r2SCAN meta-GGA gives Ir2Ni2Co3 (space group C2/m) a 3d-projected local density of states at the Fermi level per eV per cobalt atom of 0.85, a 3d-projected local density of states at the Fermi level per eV per nickel atom of 0.57 and a 5d-projected local density of states at the Fermi level per eV per iridium atom of 0.52.

r2SCAN meta-GGA gives Hf5ZrIn6 (space group Cmmm) a 5d-projected local density of states at the Fermi level per eV per hafnium atom of 0.84, a 4d-projected local density of states at the Fermi level per eV per zirconium atom of 0.90, a 5s-projected local density of states at the Fermi level per eV per indium atom of 0.024 and a 5p-projected local density of states at the Fermi level per eV per indium atom of 0.17.

r2SCAN meta-GGA gives Ca3Mg2Al4 (space group C2/m) a 3d-projected local density of states at the Fermi level per eV per calcium atom of 0.38 and a 3p-projected local density of states at the Fermi level per eV per aluminum atom of 0.26.

r2SCAN meta-GGA gives Ga4AgSc (space group Immm) a 3d-projected local density of states at the Fermi level per eV per scandium atom of 0.71, a 4d-projected local density of states at the Fermi level per eV per silver atom of 0.058, a 4s-projected local density of states at the Fermi level per eV per gallium atom of 0.044 and a 4p-projected local density of states at the Fermi level per eV per gallium atom of 0.22.

r2SCAN meta-GGA predicts that La3Pd12Ga (space group P4/mmm) has a 5d-projected local density of states at the Fermi level per eV per lanthanum atom of 0.40, a 4f-projected local density of states at the Fermi level per eV per lanthanum atom of 0.033, a 4d-projected local density of states at the Fermi level per eV per palladium atom of 0.19, a 4s-projected local density of states at the Fermi level per eV per gallium atom of 0.12 and a 4p-projected local density of states at the Fermi level per eV per gallium atom of 0.14.

r2SCAN meta-GGA predicts that Ir11Mg6B6 (space group Pmmm) has a 5d-projected local density of states at the Fermi level per eV per iridium atom of 0.22 and a 2p-projected local density of states at the Fermi level per eV per boron atom of 0.069.

r2SCAN meta-GGA predicts that Zn6YCa5 (space group Cmmm) has a 3d-projected local density of states at the Fermi level per eV per calcium atom of 0.59, a 4d-projected local density of states at the Fermi level per eV per yttrium atom of 1.03 and a 3d-projected local density of states at the Fermi level per eV per zinc atom of 0.006.

r2SCAN meta-GGA predicts that Cu4YCa2Ge4 (space group Immm) has a 3d-projected local density of states at the Fermi level per eV per calcium atom of 0.32, a 4d-projected local density of states at the Fermi level per eV per yttrium atom of 0.55, a 3d-projected local density of states at the Fermi level per eV per copper atom of 0.18, a 4s-projected local density of states at the Fermi level per eV per germanium atom of 0.020 and a 4p-projected local density of states at the Fermi level per eV per germanium atom of 0.53.

r2SCAN meta-GGA predicts that Pt5Y3 (space group Cmcm) has a 4d-projected local density of states at the Fermi level per eV per yttrium atom of 0.36 and a 5d-projected local density of states at the Fermi level per eV per platinum atom of 0.16.

r2SCAN meta-GGA gives Pd2Ni2Ti2ZrAs4 (space group Pm) a 4d-projected local density of states at the Fermi level per eV per zirconium atom of 0.35, a 3d-projected local density of states at the Fermi level per eV per titanium atom of 0.62, a 3d-projected local density of states at the Fermi level per eV per nickel atom of 0.21, a 4d-projected local density of states at the Fermi level per eV per palladium atom of 0.091, a 4s-projected local density of states at the Fermi level per eV per arsenic atom of 0.006 and a 4p-projected local density of states at the Fermi level per eV per arsenic atom of 0.068.

r2SCAN meta-GGA predicts that Sn4ZnPd3La2 (space group P-4m2) has a 5d-projected local density of states at the Fermi level per eV per lanthanum atom of 0.58, a 4f-projected local density of states at the Fermi level per eV per lanthanum atom of 0.10, a 4d-projected local density of states at the Fermi level per eV per palladium atom of 0.20, a 3d-projected local density of states at the Fermi level per eV per zinc atom of 0.009, a 5s-projected local density of states at the Fermi level per eV per tin atom of 0.045 and a 5p-projected local density of states at the Fermi level per eV per tin atom of 0.34.

r2SCAN meta-GGA predicts that Zn3Ni4Si (space group P4/mmm) has a 3d-projected local density of states at the Fermi level per eV per nickel atom of 0.42, a 3d-projected local density of states at the Fermi level per eV per zinc atom of 0.009 and a 3p-projected local density of states at the Fermi level per eV per silicon atom of 0.22.